DFT results

- SrPdGe3 (space group I4mm): r²SCAN+rVV10 unit cell volume (Z = 2) 204.1 Å³
- Mg4ZnS5 (space group I-4m2): SCAN+rVV10 unit cell volume 433.4 Å³, number of atoms in the cell 20, volume per atom 21.67 Å³
- CuO (space group P63mc): GGA-PBEsol unit cell volume 44.06 Å³, number of atoms in the cell 4
- Ca2MgRh4Ga3 (space group P-4m2): r²SCAN unit cell volume (Z = 1) 183.3 Å³
- YNi4Si (space group Cmmm): r²SCAN+rVV10 unit cell volume (Z = 2) 158.2 Å³, volume per atom 13.18 Å³
- Mo2NbN3 (space group P-6): r²SCAN unit cell volume 66.28 Å³, number of atoms in the cell 6
- Al2PSb (space group P3m1): r²SCAN unit cell volume (4 atoms) 98.90 Å³
- Ti2Ir9Zn (space group P4/mmm): r²SCAN unit cell volume 170.8 Å³, number of formula units Z 1
- AlSi3 (space group Imma): r²SCAN unit cell volume 3066 Å³, number of formula units Z 40
- B2 CoAl (space group Pm-3m): GGA-PBE unit cell volume 23.16 Å³, number of formula units Z 1
- L10 NiCu (space group P4/mmm): LDA unit cell volume 20.87 Å³, number of formula units Z 1
- Li4Cr5Sn3O16 (space group Cm): PBE+U unit cell volume 617.7 Å³, number of atoms in the cell 56, volume per atom 11.03 Å³